First-principles data

Within r2SCAN+rVV10 with HSE06 band edges, an indium-site vacancy in AlInTe3 in Cc is found to have a zero-phonon line for hole capture in charge state -2 of 1.00 eV, an E_rel (h⁺ capture at q = -2) of 0.45 eV, an average phonon energy for hole capture in charge state -2 of 9 meV, a lower-bound estimate of the Huang–Rhys parameter S for hole trapping in charge state -2 of 49.8, a ΔEb (classical, nonradiative hole capture, q = -2) of 0.17 eV and a luminescence band maximum for radiative capture of a hole by the defect with charge -2 of 0.55 eV.
A fluorine-site vacancy in SrSF in Cmce was studied in r2SCAN with HSE06 band edges, where its zero-phonon line for hole capture in charge state -2 equals 2.08 eV, its E_rel (h⁺ capture at q = -2) equals 1.21 eV, its average phonon energy for hole capture in charge state -2 equals 27 meV, its lower-bound estimate of the Huang–Rhys parameter S for hole trapping in charge state -2 equals 43.9, its ΔEb (classical, nonradiative hole capture, q = -2) equals 0.16 eV and its luminescence band maximum for radiative capture of a hole by the defect with charge -2 equals 0.88 eV.
Aluminum incorporated on the germanium sublattice in calcium orthogermanate in Pnma was studied in r2SCAN with HSE06 band edges, where its ZPL energy for electron capture by the 0 charge state equals 3.42 eV, its relaxation energy for electron capture in charge state 0 equals 1.25 eV, its average phonon energy ⟨ħω⟩ for electron trapping at a defect of charge 0 equals 58 meV, its lower-bound Huang-Rhys factor for capture of an electron by the defect with charge 0 equals 21.4, its classical NMP barrier (e⁻ capture, initial charge state 0) equals 0.95 eV and its peak photon energy emitted if electron capture by the 0 charge state is radiative equals 2.17 eV.
A hydrogen interstitial defect in sinoite (disilicon dinitride oxide) was studied in r2SCAN with HSE06 band edges, where its zero-phonon line for hole capture in charge state -1 equals 3.46 eV and its emission FWHM at 300 K for hole capture in charge state -1 equals 0.90 eV.
A tungsten-site vacancy in W8Sn5O22 in P63/m (12i site at (0.06, 0.22, 0.56)) was studied in r2SCAN with HSE06 band edges (remark: further charges may be stable), where its zero-phonon line for hole capture in charge state -1 equals 1.23 eV, its E_rel (h⁺ capture at q = -1) equals 0.47 eV, its average phonon energy for hole capture in charge state -1 equals 55 meV, its lower-bound estimate of the Huang–Rhys parameter S for hole trapping in charge state -1 equals 8.5, its ΔEb (classical, nonradiative hole capture, q = -1) equals 0.31 eV and its luminescence band maximum for radiative capture of a hole by the defect with charge -1 equals 0.76 eV.
Lithium incorporated on the calcium sublattice in ZnCaSi2O6 clinopyroxene was studied in r2SCAN with HSE06 band edges (remark: further charges may be stable), where its ZPL energy for electron capture by the 0 charge state equals 4.89 eV, its relaxation energy for electron capture in charge state 0 equals 1.33 eV, its average phonon energy ⟨ħω⟩ for electron trapping at a defect of charge 0 equals 78 meV, its lower-bound Huang-Rhys factor for capture of an electron by the defect with charge 0 equals 17.0, its classical NMP barrier (e⁻ capture, initial charge state 0) equals 2.40 eV and its peak photon energy emitted if electron capture by the 0 charge state is radiative equals 3.57 eV.
Within r2SCAN with HSE06 band edges, a zinc self-interstitial in 10H-zinc sulphide (remark: further charges may be stable) is found to have a zero-phonon line for hole capture in charge state +1 of 2.24 eV, an E_rel (h⁺ capture at q = +1) of 0.84 eV, a luminescence band maximum for radiative capture of a hole by the defect with charge +1 of 1.40 eV and an emission FWHM at 300 K for hole capture in charge state +1 of 0.51 eV.
A strontium-site vacancy in Mg2SrS3 in P-3m1 was studied in r2SCAN with HSE06 band edges (remark: further charges may be stable), where its ZPL energy for electron capture by the +2 charge state equals 2.33 eV, its relaxation energy for electron capture in charge state +2 equals 1.51 eV, its average phonon energy ⟨ħω⟩ for electron trapping at a defect of charge +2 equals 25 meV, its lower-bound Huang-Rhys factor for capture of an electron by the defect with charge +2 equals 61.5, its classical NMP barrier (e⁻ capture, initial charge state +2) equals 0.11 eV and its peak photon energy emitted if electron capture by the +2 charge state is radiative equals 0.82 eV.